DFT results

1. zincblende zinc(II) oxide: r2SCAN+rVV10 energy of formation -1.66 eV per atom [measured: ZnO (P63mc): formation enthalpy = -84.4 kcal/mol, or -1.83 eV/atom (298 K)]
2. ordered Ga₀.₅Al₀.₅Se (I4/mcm, no. 140): rSCAN energy of formation -0.69 eV per atom
3. Al₂NaNd₃O₈ (Amm2, no. 38): r²SCAN energy of formation -3.35 eV per atom
4. PbGa2O4 (Ama2): r²SCAN energy of formation -1.85 eV per atom